We ran r2SCAN on NpPd2Ge2 [I4/mmm] and found that its volume of the unit cell (10 atoms) is 187.3 Å³ and its volume per atom is 18.73 Å³. When HfCuRhIn [F-43m] is calculated with LDA, the cell volume V (16 atoms) is 252.8 Å³. When IrPTe [Pbca] is calculated with r2SCAN, the cell volume V (Z = 8) is 454.8 Å³. We ran LAK on Pb4ZnS5 [I4] (remark: doubtful: the cell isn't fully relaxed) and found that its unit cell volume (20 atoms) is 531.4 Å³. We ran r2SCAN on Ta6Au2C3 [R-3m] and found that its unit-cell volume (hexagonal axes, 33 atoms) is 479.5 Å³. We ran SevenNet-0 (machine-learned potential) on B2 TaRu and found that its unit cell volume (Z = 1) is 32.19 Å³. We ran r2SCAN on GdTe2 [P4/nmm] and found that its unit cell volume (Z = 2) is 178.8 Å³. We ran PBEsol on fergusonite LaNbO4 and found that its volume of the conventional unit cell is 325.1 Å³ and its number of formula units Z is 4. When RaBa2HfO5 [Immm] is calculated with r2SCAN, the cell volume (Z = 2) is 328.3 Å³ and the volume per atom is 18.24 Å³. When Cs4BiSbCl12 [P4/mmm] is calculated with r²SCAN+rVV10, the cell volume is 558.7 Å³ and the number of formula units Z is 1. When TaAu [Cmmm] is calculated with HSEsol, the unit-cell volume is 67.66 Å³, the number of formula units Z is 2 and the volume per atom is 16.91 Å³. When Sr2Bi2S7 [Imma] is calculated with GAM, the cell volume V (44 atoms) is 1239 Å³ and the volume per atom is 28.17 Å³. We ran PBEsol on NaMgHBr2 [Pmmm] and found that its cell volume V is 103.9 Å³ and its number of formula units Z is 1. We ran HSE06+D3 on C4H9NSe3 [P212121] and found that its volume of the conventional unit cell is 925.1 Å³ and its number of atoms in the cell is 68. We ran r²SCAN+U on cubic double perovskite Sr2CrSbO6 and found that its unit cell volume is 490.8 Å³ and its number of formula units Z is 4. We ran r2SCAN on wurtzite GaAs [P63mc] and found that its unit cell volume (4 atoms) is 91.00 Å³. When MgCoNiGa [F-43m] is calculated with r2SCAN, the unit cell volume is 201.4 Å³ and the number of formula units Z is 4. We ran PBEsol on KMgBi [P4/nmm] and found that its conventional cell volume (6 atoms) is 198.0 Å³. We ran PBE on Y2TiVO6 [P21/c] and found that its volume of the conventional unit cell (20 atoms) is 230.6 Å³. When UV30C30H [R-3] is calculated with r2SCAN, the volume of the conventional unit cell (hexagonal axes) is 1698 Å³, the number of formula units Z is 3 and the volume per atom is 9.130 Å³. When La2CoCrO6 [R-3] is calculated with r2SCAN, the unit-cell volume (hexagonal axes, 30 atoms) is 341.4 Å³. We ran r2SCAN on V2PdC [P63/mmc] and found that its cell volume is 93.76 Å³ and its number of atoms in the cell is 8. When zinc-blende Sn0.5Ge0.5 is calculated with PBE, the cell volume is 240.2 Å³, the number of atoms in the cell is 8 and the volume per atom is 30.03 Å³. We ran N12 on Li3H3P2 [Pm] and found that its volume of the conventional unit cell is 111.2 Å³, its number of formula units Z is 1 and its volume per atom is 13.90 Å³. We ran PET-OMat-S (machine-learned potential) on Ba2BiH [P4/nmm] and found that its unit cell volume (Z = 2) is 272.8 Å³. We ran rVV10 on C18H16N2O4 [P-1] and found that its volume of the conventional unit cell (Z = 1) is 372.6 Å³. We ran HSE06 on FeSi2 [Fm-3m] and found that its unit cell volume is 150.2 Å³ and its number of formula units Z is 4. When LiCu3O2 [R-3m] is calculated with PBEsol, the volume of the conventional unit cell (hexagonal axes) is 223.9 Å³ and the number of formula units Z is 3. When Ti2TaRh [Ama2] is calculated with PBEsol, the volume of the unit cell is 250.4 Å³ and the number of atoms in the cell is 16. We ran HSE06+D3 on ordered AlTe0.5Se0.5 [P3m1] and found that its cell volume V (8 atoms) is 227.1 Å³. When Lu2O3 [Ia-3] is calculated with BLYP, the conventional cell volume is 1170 Å³, the number of formula units Z is 16 and the volume per atom is 14.63 Å³. When PbSnTe2 [R-3m] is calculated with PBEsol, the unit cell volume (hexagonal axes, 24 atoms) is 774.7 Å³.